formula, symmetry, case, theory, remark, result
Zn5Ga, "P-62m, #189", -, r2SCAN, -, ρλ figure of merit along the worst transport axis 12.0 ×10⁻¹⁶ Ω m²
Ba4In6O13, "Iba2, #45", p-type conduction, r2SCAN+SOC, "The undoped crystal's own electrons and holes change the coefficient by 10 μV/K or more up to 10¹⁸ per cm³ at 900 K, and the second set's often at heavier doping and lower temperature too. Those values hang on the gap, and on giving electrons and holes the same relaxation time. r2SCAN usually makes a gap too narrow. HSE06 gives these bands a gap of 1.65 eV", Seebeck coefficient at 600 K and a carrier concentration of 1e+18 cm⁻³ 561 μV K⁻¹; Seebeck coefficient at 600 K and a carrier concentration of 1e+19 cm⁻³ 363 μV K⁻¹; Seebeck coefficient at 600 K and a carrier concentration of 1e+20 cm⁻³ 166 μV K⁻¹; Seebeck coefficient at 600 K and a carrier concentration of 1e+21 cm⁻³ 26 μV K⁻¹
Ca8N4S, F-43m, -, r2SCAN, -, B0 54 GPa
β-NiS, -, -, r2SCAN, -, mean Bader charge on nickel atoms 0.60 e; mean Bader charge on sulfur atoms -0.60 e
B20 PtAl, P213, -, HSE06, -, mean density of states in a window of roughly ±0.2 eV centred on EF 0.160 states/eV per atom
Li2MgGeTe4, "I-4, #82", -1% biaxial strain in the (001) plane, PBEsol, -, static dielectric constant 9.3
Rb2K3AgO2Te, Pmm2, -, r2SCAN+D4, -, "lowest optical phonon frequency at Γ (imaginary shown as negative) 52.71 cm⁻¹; relative permittivity εr (electronic contribution, averaged over directions) 3.223; direction-averaged n(0) 1.795"
YbNiH3, "Pm-3m, #221", -, r2SCAN, -, "absorption cross section per particle volume (C_abs/V) for a small sphere immersed in water, 400 to 700 nm 19 μm²/μm³; absorption cross section per particle volume (C_abs/V) for a small sphere immersed in water, 700 to 1350 nm 22 μm²/μm³"
Zr4Sb3, I-43d, -, r2SCAN, -, interband imaginary permittivity ε″ at 3 eV 12; interband imaginary permittivity ε″ at 5 eV 10
BaMoCl6, "R-3, #148", -, HSE06, -, size of the largest magnetic moment inside any molybdenum atomic sphere 1.40 μB
Cu2MnSiS3Se, "Cm, #8", -, PBEsol, -, B0 83 GPa
kawazulite (Bi2Te2Se), -, -, r2SCAN+rVV10, -, ab-plane hole mass 0.23 m0; hole effective mass along [001] 0.31 m0
Sc4Sb2N, "I4/mmm, #139", -, r2SCAN, -, interband imaginary permittivity ε″ at 0.5 eV 52; interband imaginary permittivity ε″ at 0.75 eV 32; interband imaginary permittivity ε″ at 1 eV 24; interband imaginary permittivity ε″ at 1.25 eV 15; interband imaginary permittivity ε″ at 1.5 eV 7.3; interband imaginary permittivity ε″ at 2 eV 6.4
YPd5Ga2, "I4/mmm, #139", "(101) face, Pd-terminated, with Ga, Pd and Y beneath", r2SCAN, -, electron work function 4.29 eV
Ag6Zn5Ga, "Cmmm, #65", -, r2SCAN, -, real relative permittivity (n² − k²) at 633 nm -12; imaginary part of the dielectric constant at a wavelength of 633 nm 14
K2Zn2HfSeS4, C2/c, -, r2SCAN, -, net spin moment 0.00 μ_B/atom
CeYS2, "R-3m, #166", -, r2SCAN, -, average volume per atom 22.7 Å³/atom
trigonal Y2O2S, -, at 300 K, r2SCAN, -, frequency at 50% cumulative lattice thermal conductivity 78 cm⁻¹; frequency at 90% cumulative lattice thermal conductivity 186 cm⁻¹
Fe5Sn, C2/m, -, r2SCAN+SOC, -, m_orb(Sn) for M ∥ b 0.003 μB
BaVS3, "Cc, #9", -, r2SCAN shifted to the HSE06 gap, -, refractive index at 589 nm nearly parallel to a* 2.78; nb(589 nm) 3.10; n(589 nm) at 4° from c 3.23
Pt5AuSi, P4/mmm, -, r2SCAN, -, real relative permittivity (n² − k²) at 633 nm -10; imaginary part of the dielectric constant at a wavelength of 633 nm 20
YAu4Bi, P6/mmm, -, r2SCAN, -, "absorption cross section per particle volume (C_abs/V) for a small sphere immersed in water, 400 to 700 nm 23 μm²/μm³; absorption cross section per particle volume (C_abs/V) for a small sphere immersed in water, 700 to 1350 nm 3.4 μm²/μm³"
melt-quenched amorphous Ge0.4Sb0.17Te0.31Se0.12, -, -, r2SCAN with HSE06's shift, a learned potential made the glass, optical constant n at 1550 nm 4.842
ZnMnO2, I41/amd, -, HSE06, -, net spin moment 0.00 μ_B/atom